| Formula | Symmetry | Theory | Result |
|---|---|---|---|
| ScGaN2 | P3m1 | PBEsol | unit cell volume 51.14 Å³; number of formula units Z 1 |
| Ni(NH₃)₂I₂ | Imm2 | HSE06+D3 | conventional cell volume 341.0 Å³; number of formula units Z 2 |
| PdAlO₄ | I4₁md | r2SCAN | volume of the conventional unit cell 234.2 Å³; number of atoms in the cell 24 |
| LaNi₂Si₂ | I4/mmm | PBE | cell volume (10 atoms) 164.7 Å³ |